Within LDA, CrMnB$_{8}$ (C2/m) is found to have a unit cell volume (Z = 2) of 141.2 Å³ and a volume per atom of 7.062 Å³.
Within PET-OMat-S+D3(BJ) (machine-learned potential), 15R-ZnS is found to have a volume of the conventional unit cell (hexagonal axes) of 584.0 Å³ and a number of formula units Z of 15.
Within HSE06, LuSc$_{3}$O$_{6}$ (Ia$\bar{3}$) is found to have a cell volume V (Z = 8) of 990.4 Å³ and a volume per atom of 12.38 Å³.
Sc$_{6}$NiTe$_{2}$ (P$\bar{6}$2m) was studied in LDA, where its cell volume equals 181.8 Å³ and its number of atoms in the cell equals 9.
Within r²SCAN, Sc$_{6}$In$_{3}$Ga (P2$_{1}$/m) is found to have a volume of the conventional unit cell of 442.0 Å³ and a number of formula units Z of 2.
Sr$_{2}$AlV$_{2}$O$_{9}$ (P2$_{1}$/m) was studied in r²SCAN+U, where its volume of the conventional unit cell (Z = 2) equals 374.1 Å³.
LaFeSi$_{2}$ (Cmcm) was studied in SevenNet-l3i5 (machine-learned potential), where its unit-cell volume equals 289.2 Å³ and its number of atoms in the cell equals 16.
Within r²SCAN+rVV10, Na$_{4}$Ba$_{3}$SrTi$_{4}$Ta$_{4}$O$_{24}$ (Cm) is found to have a cell volume V of 987.2 Å³, a number of atoms in the cell of 80 and a volume per atom of 12.34 Å³.
Si-XII was studied in Tersoff (force field), where its unit cell volume (hexagonal axes, 24 atoms) equals 436.6 Å³ and its volume per atom equals 18.19 Å³.
Sr$_{3}$Ni$_{2}$O$_{5}$ (Cm) was studied in PBE+U, where its conventional cell volume equals 293.6 Å³ and its number of formula units Z equals 2.
NaTi$_{2}$N$_{3}$ (I4/mmm) was studied in r²SCAN, where its unit cell volume equals 147.1 Å³, its number of formula units Z equals 2 and its volume per atom equals 12.26 Å³.
Au (Im-3m) was studied in revPBE, where its unit-cell volume (2 atoms) equals 37.19 Å³.
Within SCAN+rVV10, Li$_{2}$ScGaTe$_{4}$ (I$\bar{4}$) is found to have a conventional cell volume of 504.1 Å³, a number of atoms in the cell of 16 and a volume per atom of 31.51 Å³.
Within EAM (force field), FeCoPt5 (R3m) is found to have a unit cell volume (hexagonal axes, 21 atoms) of 290.2 Å³.
Within PBE, Mn3B4 (Immm) is found to have a unit cell volume (14 atoms) of 111.3 Å³.
KCuSe (Cmcm) was studied in r²SCAN, where its unit cell volume (Z = 4) equals 411.3 Å³.
Within vdW-DF-cx, Sc$_{2}$IrCu (Fm$\bar{3}$m) is found to have a volume of the unit cell (16 atoms) of 262.5 Å³.
Within r²SCAN, Ba$_{4}$Nb$_{3}$O$_{12}$ (P6$_{3}$mc) is found to have a cell volume (38 atoms) of 565.8 Å³.
Sc2Ir (I4/mmm) was studied in r²SCAN+D3(BJ)+SOC, where its unit-cell volume equals 118.2 Å³ and its number of atoms in the cell equals 6.
Be$_{3}$Hf$_{2}$O$_{7}$ (P$\bar{4}$2$_{1}$m) was studied in r²SCAN, where its unit cell volume (24 atoms) equals 217.4 Å³.
Within PET-OMat-S (machine-learned potential), HfTi$_{5}$W$_{2}$Zn$_{4}$ (I4/mmm) is found to have a volume of the conventional unit cell of 391.6 Å³, a number of formula units Z of 2 and a volume per atom of 16.32 Å³.
Within PBEsol, BiAlS$_{3}$ (R3c) is found to have a unit cell volume (hexagonal axes) of 628.1 Å³ and a number of atoms in the cell of 30.
Within r²SCAN+rVV10, Y3Ni4Pb4 (Immm) is found to have a unit cell volume of 448.4 Å³ and a number of atoms in the cell of 22.
Within r²SCAN+D3, farringtonite Mg$_{3}$(PO$_{4}$)$_{2}$ (P2$_{1}$/c) is found to have a volume of the conventional unit cell (Z = 2) of 312.3 Å³.
MgZnO2 (Pmn21) was studied in MACE-MPA-0 (machine-learned potential), where its conventional cell volume equals 98.05 Å³, its number of formula units Z equals 2 and its volume per atom equals 12.26 Å³.
Cd3Zn2Te3Se2 (Cm) was studied in r²SCAN+D3(BJ)-ATM, where its volume of the unit cell equals 586.9 Å³ and its number of formula units Z equals 2.
Within PET-OMat-S (machine-learned potential), Rh (Im-3m) is found to have a cell volume V of 28.93 Å³ and a number of atoms in the cell of 2.
ScPtCuZn (F$\bar{4}$3m) was studied in SCAN+rVV10, where its volume of the conventional unit cell (16 atoms) equals 238.3 Å³.
CaMgGe (P4/nmm) was studied in r²SCAN, where its unit cell volume (Z = 2) equals 141.5 Å³.
Within PBEsol, Ni$_{2}$CuAl (P4/mmm) is found to have a volume of the unit cell of 44.57 Å³, a number of formula units Z of 1 and a volume per atom of 11.14 Å³.
Within r²SCAN, Ba2AlIrO6 (Fm-3m) is found to have a unit cell volume (40 atoms) of 493.6 Å³.
Within SG4, Rb$_{3}$CO$_{3}$F (P6$_{3}$/m) is found to have a unit-cell volume of 305.5 Å³ and a number of atoms in the cell of 16.